First-principles data

compound & symmetry & system & functional & result \\
\hline
Ba8PtAu2Zn & P2/m & - & DFT (r2SCAN) & distance to the convex hull 31 meV atom⁻¹; cohesive energy 3.00 eV/atom; Fermi-level density of states 0.79 per eV per atom; unenhanced Sommerfeld coefficient γ 22.4 mJ/(mol K²); theoretical density 4.96 g/cm^3; formation enthalpy with spin-orbit coupling -0.460 eV/atom \\
monoclinic Cr3Te4 & - & - & r2SCAN+rVV10 & distance to the convex hull 0.0 meV atom⁻¹; cohesive energy 3.49 eV/atom; Fermi-level density of states 0.31 per eV per atom; unenhanced Sommerfeld coefficient γ 5.18 mJ/(mol K²); theoretical density 6.44 g/cm^3; formation enthalpy with spin-orbit coupling -0.450 eV/atom \\
CuHf & P4/nmm, no. 129 & - & DFT (r2SCAN) & distance to the convex hull 24 meV atom⁻¹; cohesive energy 5.28 eV/atom; Fermi-level density of states 0.54 per eV per atom; unenhanced Sommerfeld coefficient γ 2.56 mJ/(mol K²); theoretical density 12.05 g/cm^3; formation enthalpy with spin-orbit coupling -0.156 eV/atom \\
Zn6ScY & P4/mmm, no. 123 & - & DFT (r2SCAN) & distance to the convex hull 81 meV atom⁻¹; cohesive energy 2.43 eV/atom; Fermi-level density of states 0.30 per eV per atom; unenhanced Sommerfeld coefficient γ 5.60 mJ/(mol K²); theoretical density 6.55 g/cm^3 \\
RhCoSrSi2 & I-4m2, no. 119 & - & DFT (r2SCAN) & distance to the convex hull 23 meV atom⁻¹; cohesive energy 4.96 eV/atom; Fermi-level density of states 0.30 per eV per atom; unenhanced Sommerfeld coefficient γ 3.50 mJ/(mol K²); theoretical density 5.87 g/cm^3 \\
Zn4Pt5Rh & P4/mmm, no. 123 & - & DFT (r2SCAN) & distance to the convex hull 20 meV atom⁻¹; cohesive energy 4.47 eV/atom; Fermi-level density of states 0.36 per eV per atom; unenhanced Sommerfeld coefficient γ 8.6 mJ/(mol K²); theoretical density 15.58 g/cm^3; formation enthalpy with spin-orbit coupling -0.470 eV/atom \\
Ni2Si & - & thin (100)-oriented layer, roughly 8 Å in thickness, outermost Ni sites occupied by Pd & PBEsol+DMFT & γel 2.559 mJ/(mol K²) \\
Co2NiSe4 & C2/m, no. 12 & - & PBEsol+DMFT & γel 12.929 mJ/(mol K²) \\
MgPd5In2 & I4/mmm & - & PBEsol+DMFT & γel 5.432 mJ/(mol K²) \\
Y6P5 & C2/m, no. 12 & - & DFT (r2SCAN) & distance to the convex hull 0.0 meV atom⁻¹; cohesive energy 5.50 eV/atom; Fermi-level density of states 0.24 per eV per atom; unenhanced Sommerfeld coefficient γ 6.2 mJ/(mol K²); theoretical density 4.24 g/cm^3 \\
LuSc2V3Ge3 & Immm & double counting: fixed, bands: pbesol, kelvin: 600 & PBEsol+DMFT at 600 K with a fixed double counting & relative DMFT spectral weight of the magnetic ions at the poorer gap edge (taken as 0 for no gap or a gap set by a wide band) 0.00 %; electronic heat capacity coefficient by DMFT 45.9 mJ/(mol K²) \\
RuAg2Br6 & R-3, no. 148 & - & r2SCAN+rVV10 & distance to the convex hull 0.0 meV atom⁻¹; cohesive energy 2.83 eV/atom; Fermi-level density of states 0.43 per eV per atom; unenhanced Sommerfeld coefficient γ 9.18 mJ/(mol K²); theoretical density 5.66 g/cm^3 \\
Ga2AuNiLa & P4/nmm, no. 129 & - & DFT (r2SCAN) & distance to the convex hull 43 meV atom⁻¹; cohesive energy 4.20 eV/atom; Fermi-level density of states 0.61 per eV per atom; unenhanced Sommerfeld coefficient γ 7.15 mJ/(mol K²); theoretical density 9.34 g/cm^3; formation enthalpy with spin-orbit coupling -0.670 eV/atom \\
AuCuPtMg & Pmmm, no. 47 & - & DFT (r2SCAN) & distance to the convex hull 2 meV atom⁻¹; cohesive energy 4.17 eV/atom; Fermi-level density of states 0.19 per eV per atom; unenhanced Sommerfeld coefficient γ 1.76 mJ/(mol K²); theoretical density 13.37 g/cm^3; formation enthalpy with spin-orbit coupling -0.488 eV/atom \\
MoGe2 & P6_222, no. 180 & lattice fixed to that of TaGe2 & PBEsol+DMFT & γel 1.911 mJ/(mol K²) \\
C15 Cr2Nb & Fd-3m, no. 227 & - & PBEsol+DMFT & γel 11.088 mJ/(mol K²) \\